DFT results

LiGdO2 (space group P21/c) by DFT-r2SCAN -> energy above hull 11 meV/atom, cohesive energy 5.88 eV/atom, density 5.99 g/cm³
Li2GeO3 (space group Cmc21) by rev-vdW-DF2 -> formation energy -2.09 eV/atom